Calculated properties

α-quartz SiO2, O(i)-O(i) pair by HSE06 (remark: shallow levels aren't counted) → highest stable charge state q_max 1 e